{"formula": "Ni2CuO3", "sg": "C2/m, no. 12", "xc": "r2SCAN+U", "volume of the unit cell [Å³]": 112.8, "number of atoms in the cell": 12}
{"formula": "Sn2ZnRh2", "sg": "P4/mbm, no. 127", "xc": "r²SCAN", "cell volume V (10 atoms) [Å³]": 174.2}
{"formula": "HfCrNaTe4", "sg": "Cm, no. 8", "xc": "r²SCAN", "unit cell volume (Z = 2) [Å³]": 439.5}
{"formula": "Nb2Hf3O10", "sg": "R-3m, no. 166", "xc": "PET-OMat-S (machine-learned potential)", "cell volume (hexagonal axes, Z = 3) [Å³]": 486.1, "volume per atom [Å³]": 10.80}